Calculated properties

| crystal | space group | theory | result |
|---|---|---|---|
| LaB | Cmcm | r2SCAN+rVV10 | elastic constant C11 108 GPa; elastic constant C12 29.0 GPa; elastic constant C13 3.6 GPa; elastic constant C22 62.7 GPa; elastic constant C23 12.1 GPa; elastic constant C33 235 GPa |
| Pd5Sb | Cmmm, No. 65 | r²SCAN | elastic constant C44 76.7 GPa; elastic constant C55 40.8 GPa; elastic constant C66 67.7 GPa |
| Sr2MnTe3 | Pnma, No. 62 | r2SCAN+rVV10 | elastic constant C11 51.6 GPa; elastic constant C12 25.3 GPa; elastic constant C13 27.8 GPa; elastic constant C22 65.7 GPa; elastic constant C23 21.6 GPa; elastic constant C33 58.7 GPa |
| BaLaMg17 | R3m | r²SCAN | elastic constant C11 72.4 GPa; elastic constant C12 20.5 GPa; elastic constant C13 15.1 GPa; elastic constant C33 79.5 GPa; elastic constant C44 24.9 GPa; elastic constant C14 -1.6 GPa |
| BiScIn2O6 | R3, No. 146 | r²SCAN | elastic constant C11 264 GPa; elastic constant C12 148 GPa; elastic constant C13 111 GPa; elastic constant C33 188 GPa; elastic constant C44 59.7 GPa; elastic constant C14 3.8 GPa |
| TiRh6Ga | P4/mmm, No. 123 | r²SCAN | elastic constant C11 418 GPa; elastic constant C12 119 GPa; elastic constant C13 200 GPa; elastic constant C33 344 GPa; elastic constant C44 161 GPa; elastic constant C66 55.6 GPa |
| LaYTe2 | R-3m, No. 166 | r2SCAN+rVV10 | elastic constant C11 97.3 GPa; elastic constant C12 35.9 GPa; elastic constant C13 59.5 GPa; elastic constant C33 76.7 GPa; elastic constant C44 53.2 GPa; elastic constant C14 30.2 GPa |
| ordered Sr0.75Ca0.25Zn2 | R3m, No. 160 | r²SCAN | elastic constant C11 79.9 GPa; elastic constant C12 29.2 GPa; elastic constant C13 26.5 GPa; elastic constant C33 78.8 GPa; elastic constant C44 23.9 GPa; elastic constant C14 -3.4 GPa |
| C20H16N4O16Yb2 | P-1, No. 2 | r2SCAN+rVV10 | elastic constant C44 11.7 GPa; elastic constant C55 27.2 GPa; elastic constant C66 16.4 GPa; elastic constant C14 8.2 GPa; elastic constant C15 1.2 GPa; elastic constant C16 -5.9 GPa |
| TiNb5Ru10B4 | P4/m, No. 83 | r²SCAN | elastic constant C16 -3.2 GPa |
| Ba2Zn(BO3)2 | C2/m, No. 12 | r²SCAN | elastic constant C44 13.3 GPa; elastic constant C55 23.0 GPa; elastic constant C66 59.4 GPa; elastic constant C15 -6.8 GPa; elastic constant C25 6.0 GPa; elastic constant C35 -0.8 GPa |
| C22H16N2O | P1, No. 1 | r2SCAN+rVV10 | elastic constant C24 -2.0 GPa; elastic constant C25 1.7 GPa; elastic constant C26 -3.8 GPa; elastic constant C34 3.5 GPa; elastic constant C35 0.9 GPa; elastic constant C36 4.3 GPa |
| Zr5NbRu4 | P4/mmm, No. 123 | r²SCAN | elastic constant C11 323 GPa; elastic constant C12 108 GPa; elastic constant C13 106 GPa; elastic constant C33 280 GPa; elastic constant C44 70.0 GPa; elastic constant C66 61.6 GPa |
| Sr2PdP2 | C2/m, No. 12 | r²SCAN | elastic constant C11 106 GPa; elastic constant C12 34.1 GPa; elastic constant C13 49.2 GPa; elastic constant C22 129 GPa; elastic constant C23 40.0 GPa; elastic constant C33 99.9 GPa |
| TiPdAl5 | P4/mmm, No. 123 | r²SCAN | elastic constant C11 215 GPa; elastic constant C12 43.2 GPa; elastic constant C13 86.9 GPa; elastic constant C33 198 GPa; elastic constant C44 65.7 GPa; elastic constant C66 44.5 GPa |
| Zr | P63/mmc | r²SCAN | elastic constant C11 122 GPa; elastic constant C12 77.9 GPa; elastic constant C13 61.8 GPa; elastic constant C33 159 GPa; elastic constant C44 27.0 GPa |
| Y3Mg3Ag2Ga | P-62m, No. 189 | r²SCAN | elastic constant C11 86.3 GPa; elastic constant C12 38.2 GPa; elastic constant C13 60.7 GPa; elastic constant C33 65.7 GPa; elastic constant C44 46.1 GPa |
| SrHfO3 | R-3, No. 148 | r²SCAN | elastic constant C15 15.9 GPa |
| KSrAsO4·8H2O | I41md, No. 109 | r²SCAN | elastic constant C11 75.0 GPa; elastic constant C12 32.0 GPa; elastic constant C13 28.2 GPa; elastic constant C33 51.4 GPa; elastic constant C44 11.3 GPa; elastic constant C66 17.4 GPa |
| Sc4ZrRh | C2/m, No. 12 | r²SCAN | elastic constant C11 122 GPa; elastic constant C12 53.5 GPa; elastic constant C13 40.7 GPa; elastic constant C22 147 GPa; elastic constant C23 51.3 GPa; elastic constant C33 123 GPa |
| CeSi5 | Immm, No. 71 | r²SCAN | elastic constant C44 64.7 GPa; elastic constant C55 64.1 GPa; elastic constant C66 65.8 GPa |
| SrCaPtGa | Amm2 | r²SCAN | elastic constant C11 70.1 GPa; elastic constant C12 30.3 GPa; elastic constant C13 21.7 GPa; elastic constant C22 59.4 GPa; elastic constant C23 33.4 GPa; elastic constant C33 51.7 GPa |
| La2CuS4 | P21/c, No. 14 | r²SCAN | elastic constant C46 -1.6 GPa |
| Ca3HfSi2O9 | P21/c | r²SCAN | elastic constant C46 -0.4 GPa |
| Ti5MoC6 | C2/m, No. 12 | r²SCAN | elastic constant C11 552 GPa; elastic constant C12 141 GPa; elastic constant C13 150 GPa; elastic constant C22 554 GPa; elastic constant C23 150 GPa; elastic constant C33 542 GPa |
| BaPdSnSb | Cmcm, No. 63 | r2SCAN+rVV10 | elastic constant C44 21.3 GPa; elastic constant C55 24.8 GPa; elastic constant C66 31.3 GPa |
| Bi3TiNbO9 | P21 | r²SCAN | elastic constant C44 53.5 GPa; elastic constant C55 66.6 GPa; elastic constant C66 46.2 GPa; elastic constant C15 -4.3 GPa; elastic constant C25 -3.0 GPa; elastic constant C35 -0.7 GPa |
| Sc5GeSe5 | C2/m | r²SCAN | elastic constant C46 -0.3 GPa |
| Ca2CoPtO6 | P-1, No. 2 | r2SCAN+U | elastic constant C45 8.5 GPa; elastic constant C46 7.8 GPa; elastic constant C56 -2.4 GPa |
| CoPtTe4 | P2/m, No. 10 | r2SCAN+rVV10 | elastic constant C46 -10.9 GPa |
| Bi2AuF12 | P-1, No. 2 | r2SCAN+rVV10 | elastic constant C11 31.9 GPa; elastic constant C12 11.1 GPa; elastic constant C13 16.1 GPa; elastic constant C22 42.4 GPa; elastic constant C23 17.4 GPa; elastic constant C33 39.8 GPa |
| WNi6Zn | P4/mmm | r²SCAN | elastic constant C11 331 GPa; elastic constant C12 178 GPa; elastic constant C13 180 GPa; elastic constant C33 311 GPa; elastic constant C44 147 GPa; elastic constant C66 147 GPa |